cubic Cd₃Cr (space group Pm3̄m) was studied in WC (remark: not the ground state), where its net magnetic moment equals 3.80 μB per formula unit. Ni7MoO16 (space group P-1) was studied in r2SCAN+U+rVV10, where its total spin moment equals 0.00 μB per formula unit. Within rSCAN, HfCrNO (space group R3m) (remark: another spin order may be lower) is found to have a total magnetic moment per formula unit of 1.00 μB. Au2GeF8 (space group P-1) was studied in r2SCAN+rVV10, where its magnetic moment equals 0.00 μB/formula unit. Within r²SCAN, trigonal B₃MoTlY (space group P3̄m1) is found to have a total magnetic moment of 0.00 μB per formula unit. rhombohedral F₄₈Hf₈NiZn₇ (space group R3̄) was studied in PBE0 (remark: the magnetic order is undecided), where its net magnetic moment equals 2.00 μB per formula unit. monoclinic MgO₄Te (space group P2₁/c) was studied in r2SCAN+rVV10, where its total spin moment equals 0.00 μB per formula unit. Within r2SCANh, tetragonal As₄BeGe₂Hg (space group I4̄) is found to have a magnetic moment of 0.00 μB/formula unit.